ThNiPH (P4/nmm, no. 129) | r2SCAN meta-GGA | plasmonic quality factor −ε1/ε2 at 633 nm 0.11 | solar absorptance αs (opaque) 48 % | light transmittance τv of a 10 nm layer 26 % | energy width ΔE of the hyperbolic window 0.00 eV | interband ε2 averaged over 800–2500 nm 18